Formula; Space group; Theory; Result
CaGaAl; P-6m2; r2SCAN meta-GGA; "plasma energy ħω_p 5.31 eV; RMS Fermi velocity 7.77 ×10⁵ m/s; ρ_0 × λ 14.0 ×10⁻¹⁶ Ω m²; minimum plasma energy ħω_p 4.04 eV; largest principal plasma frequency 7.20 eV; ρλ product along the best axis 8.10 ×10⁻¹⁶ Ω m²"
La2Pd5Sn3; Ibam; r2SCAN meta-GGA; "plasma energy ħω_p 2.61 eV; RMS Fermi velocity 2.85 ×10⁵ m/s; ρ_0 × λ 23.3 ×10⁻¹⁶ Ω m²; minimum plasma energy ħω_p 2.45 eV; largest principal plasma frequency 2.90 eV; ρλ product along the best axis 18.4 ×10⁻¹⁶ Ω m²"
Y3Mg3RhIrCu; P-6; r2SCAN meta-GGA; "plasma energy ħω_p 3.28 eV; RMS Fermi velocity 3.82 ×10⁵ m/s; ρ_0 × λ 19.8 ×10⁻¹⁶ Ω m²; minimum plasma energy ħω_p 2.70 eV; largest principal plasma frequency 4.19 eV; ρλ product along the best axis 11.4 ×10⁻¹⁶ Ω m²"
MnFe5Al6; Cmmm; r2SCAN meta-GGA; "plasma energy ħω_p 2.83 eV; RMS Fermi velocity 3.40 ×10⁵ m/s; ρ_0 × λ 21.8 ×10⁻¹⁶ Ω m²; minimum plasma energy ħω_p 2.64 eV; largest principal plasma frequency 3.01 eV; ρλ product along the best axis 19.4 ×10⁻¹⁶ Ω m²"
YbRh2SiP; I4mm; r2SCAN meta-GGA; "plasma energy ħω_p 3.47 eV; RMS Fermi velocity 3.59 ×10⁵ m/s; ρ_0 × λ 15.4 ×10⁻¹⁶ Ω m²; minimum plasma energy ħω_p 3.18 eV; largest principal plasma frequency 3.98 eV; ρλ product along the best axis 12.2 ×10⁻¹⁶ Ω m²"
NbCrP; Pnma; r2SCAN meta-GGA; "plasma energy ħω_p 2.11 eV; RMS Fermi velocity 2.54 ×10⁵ m/s; ρ_0 × λ 30.6 ×10⁻¹⁶ Ω m²; minimum plasma energy ħω_p 2.08 eV; largest principal plasma frequency 2.14 eV; ρλ product along the best axis 30.4 ×10⁻¹⁶ Ω m²"
SrPd4Au2; I4/mmm; r2SCAN meta-GGA; "plasma energy ħω_p 3.70 eV; RMS Fermi velocity 5.50 ×10⁵ m/s; ρ_0 × λ 20.7 ×10⁻¹⁶ Ω m²; minimum plasma energy ħω_p 3.29 eV; largest principal plasma frequency 4.41 eV; ρλ product along the best axis 14.7 ×10⁻¹⁶ Ω m²"
La4P2Te; R-3m; r2SCAN+rVV10; "plasma energy ħω_p 2.73 eV; RMS Fermi velocity 4.50 ×10⁵ m/s; ρ_0 × λ 30.3 ×10⁻¹⁶ Ω m²; minimum plasma energy ħω_p 1.81 eV; largest principal plasma frequency 3.09 eV; ρλ product along the best axis 23.8 ×10⁻¹⁶ Ω m²"
CaAgZnIn; F-43m; r2SCAN meta-GGA; "plasma energy ħω_p 5.93 eV; RMS Fermi velocity 9.94 ×10⁵ m/s; ρ_0 × λ 14.4 ×10⁻¹⁶ Ω m²"
Ag2Zn7; Cmcm; r2SCAN meta-GGA; "plasma energy ħω_p 7.29 eV; RMS Fermi velocity 13.0 ×10⁵ m/s; ρ_0 × λ 12.6 ×10⁻¹⁶ Ω m²; minimum plasma energy ħω_p 6.58 eV; largest principal plasma frequency 8.30 eV; ρλ product along the best axis 10.7 ×10⁻¹⁶ Ω m²"
Mg3Fe3O8; R-3m; r2SCAN+U; "plasma energy ħω_p 1.28 eV; RMS Fermi velocity 1.98 ×10⁵ m/s; ρ_0 × λ 61.4 ×10⁻¹⁶ Ω m²; minimum plasma energy ħω_p 1.00 eV; largest principal plasma frequency 1.72 eV; ρλ product along the best axis 37.0 ×10⁻¹⁶ Ω m²"
Ta2NbPt8; C2/m; r2SCAN meta-GGA; "plasma energy ħω_p 2.56 eV; RMS Fermi velocity 3.22 ×10⁵ m/s; ρ_0 × λ 26.6 ×10⁻¹⁶ Ω m²; minimum plasma energy ħω_p 2.13 eV; largest principal plasma frequency 3.23 eV; ρλ product along the best axis 16.9 ×10⁻¹⁶ Ω m²"
Zr4Co3Rh; Pm; r2SCAN meta-GGA; "plasma energy ħω_p 2.59 eV; RMS Fermi velocity 2.87 ×10⁵ m/s; ρ_0 × λ 22.8 ×10⁻¹⁶ Ω m²; minimum plasma energy ħω_p 2.20 eV; largest principal plasma frequency 2.76 eV; ρλ product along the best axis 19.3 ×10⁻¹⁶ Ω m²"
Sc7As2Te2; Imm2; r2SCAN meta-GGA; "plasma energy ħω_p 1.42 eV; RMS Fermi velocity 2.11 ×10⁵ m/s; ρ_0 × λ 58.7 ×10⁻¹⁶ Ω m²; minimum plasma energy ħω_p 1.14 eV; largest principal plasma frequency 1.67 eV; ρλ product along the best axis 37.1 ×10⁻¹⁶ Ω m²"
Ti3Pd2Al3; Pmmm; r2SCAN meta-GGA; "plasma energy ħω_p 2.87 eV; RMS Fermi velocity 3.05 ×10⁵ m/s; ρ_0 × λ 19.6 ×10⁻¹⁶ Ω m²; minimum plasma energy ħω_p 2.34 eV; largest principal plasma frequency 3.49 eV; ρλ product along the best axis 13.6 ×10⁻¹⁶ Ω m²"
Y8Ni2S; C2/m; r2SCAN meta-GGA; "plasma energy ħω_p 1.74 eV; RMS Fermi velocity 2.06 ×10⁵ m/s; ρ_0 × λ 36.6 ×10⁻¹⁶ Ω m²; minimum plasma energy ħω_p 1.13 eV; largest principal plasma frequency 2.42 eV; ρλ product along the best axis 20.5 ×10⁻¹⁶ Ω m²"
Y6PdSe2S3; C2/m; r2SCAN meta-GGA; "plasma energy ħω_p 2.70 eV; RMS Fermi velocity 3.69 ×10⁵ m/s; ρ_0 × λ 27.2 ×10⁻¹⁶ Ω m²; minimum plasma energy ħω_p 2.10 eV; largest principal plasma frequency 3.17 eV; ρλ product along the best axis 21.7 ×10⁻¹⁶ Ω m²"
Tm3Fe4Ge4; Immm; r2SCAN meta-GGA; "plasma energy ħω_p 1.72 eV; RMS Fermi velocity 1.84 ×10⁵ m/s; ρ_0 × λ 33.8 ×10⁻¹⁶ Ω m²; minimum plasma energy ħω_p 1.36 eV; largest principal plasma frequency 2.04 eV; ρλ product along the best axis 26.4 ×10⁻¹⁶ Ω m²"
tetragonal HgO; -; r2SCAN meta-GGA; "plasma energy ħω_p 2.62 eV; RMS Fermi velocity 3.97 ×10⁵ m/s; ρ_0 × λ 36.7 ×10⁻¹⁶ Ω m²; minimum plasma energy ħω_p 2.06 eV; largest principal plasma frequency 2.86 eV; ρλ product along the best axis 27.5 ×10⁻¹⁶ Ω m²"
NdRh2Ge2; I4/mmm; r2SCAN meta-GGA; "plasma energy ħω_p 4.04 eV; RMS Fermi velocity 4.39 ×10⁵ m/s; ρ_0 × λ 15.9 ×10⁻¹⁶ Ω m²; minimum plasma energy ħω_p 3.38 eV; largest principal plasma frequency 5.11 eV; ρλ product along the best axis 11.1 ×10⁻¹⁶ Ω m²"
MgPtAu; Cmcm; r2SCAN meta-GGA; "plasma energy ħω_p 5.84 eV; RMS Fermi velocity 8.46 ×10⁵ m/s; ρ_0 × λ 12.6 ×10⁻¹⁶ Ω m²; minimum plasma energy ħω_p 5.27 eV; largest principal plasma frequency 6.26 eV; ρλ product along the best axis 11.5 ×10⁻¹⁶ Ω m²"
NiCu5Zn2; P4/mmm; r2SCAN meta-GGA; "plasma energy ħω_p 7.42 eV; RMS Fermi velocity 8.37 ×10⁵ m/s; ρ_0 × λ 7.71 ×10⁻¹⁶ Ω m²; minimum plasma energy ħω_p 7.11 eV; largest principal plasma frequency 7.57 eV; ρλ product along the best axis 7.58 ×10⁻¹⁶ Ω m²"
Y2Ru2Si2C; C2/m; r2SCAN meta-GGA; "plasma energy ħω_p 2.81 eV; RMS Fermi velocity 3.54 ×10⁵ m/s; ρ_0 × λ 24.7 ×10⁻¹⁶ Ω m²; minimum plasma energy ħω_p 2.52 eV; largest principal plasma frequency 3.18 eV; ρλ product along the best axis 20.1 ×10⁻¹⁶ Ω m²"
LiCeBi2; P4/nmm; r2SCAN+rVV10; "plasma energy ħω_p 3.33 eV; RMS Fermi velocity 4.65 ×10⁵ m/s; ρ_0 × λ 28.4 ×10⁻¹⁶ Ω m²; minimum plasma energy ħω_p 1.32 eV; largest principal plasma frequency 3.97 eV; ρλ product along the best axis 21.8 ×10⁻¹⁶ Ω m²"